Computed values

## PbI2 on In2Se3-tet
r²SCAN+rVV10 results
binding energy: 9.61 meV/Å²
spacing: 3.65 Å
interface dipole: -0.0486 eV

## vertical TeO2/BiTeCl heterostructure of monolayers
r²SCAN+rVV10 results
binding energy: 11.2 meV/Å²
spacing: 2.99 Å
interface dipole: 0.00764 eV

## vertical Cu2WS4/Bi2Se3 heterostructure of monolayers
r²SCAN+rVV10 results
binding energy: 12.38 meV/Å²
spacing: 3.22 Å

## vertical PdSe2/PtS2 heterostructure of monolayers
r²SCAN+rVV10 results
binding energy: 15.21 meV/Å²
spacing: 3.204 Å
interface dipole: -0.122 eV

## vertical BiOI/InSe heterostructure of monolayers
r²SCAN+rVV10 results
binding energy: 11.3 meV/Å²
spacing: 3.64 Å

## vertical Bi2Se3/MgPSe3 heterostructure of monolayers
r²SCAN+rVV10 results
binding energy: 12.6 meV/Å²
spacing: 3.50 Å
interface dipole: 0.0861 eV

## PtSSe on WSe2
r²SCAN+rVV10 results
binding energy: 16.08 meV/Å²
spacing: 3.556 Å
interface dipole: 0.067 eV

## SnSe2 on GaTe
r²SCAN+rVV10 results
binding energy: 12.19 meV/Å²
spacing: 3.656 Å
interface dipole: 0.127 eV

## vertical PtSe2/SnSb2Te4 heterostructure of monolayers
r²SCAN+rVV10 results
binding energy: 15.37 meV/Å²
spacing: 3.429 Å
interface dipole: 0.192 eV

## vertical PtSSe/HfSSe heterostructure of monolayers
r²SCAN+rVV10 results
binding energy: 14.6 meV/Å²
spacing: 3.46 Å
interface dipole: -0.0468 eV

## vertical HfNI/SnS heterostructure of monolayers
r²SCAN+rVV10 results
binding energy: 16.5 meV/Å²
spacing: 3.60 Å
interface dipole: -0.147 eV

## vertical MgI2/PbI2 heterostructure of monolayers
r²SCAN+rVV10 results
binding energy: 8.32 meV/Å²
spacing: 3.82 Å

## vertical WSTe/HfS2 heterostructure of monolayers
r²SCAN+rVV10 results
remark: unreliable, as it has next to no gap
binding energy: 16.8 meV/Å²
spacing: 3.62 Å
interface dipole: -0.634 eV

## vertical MgBr2/SnS2 heterostructure of monolayers
r²SCAN+rVV10 results
binding energy: 10.3 meV/Å²
spacing: 3.53 Å
interface dipole: -0.0715 eV

## vertical TiNBr/CdPSe3 heterostructure of monolayers
r²SCAN+rVV10 results
binding energy: 11.3 meV/Å²
spacing: 3.53 Å
interface dipole: 0.00883 eV

## vertical PtS2/SnS heterostructure of monolayers
r²SCAN+rVV10 results
binding energy: 19.8 meV/Å²
spacing: 3.19 Å
interface dipole: 0.398 eV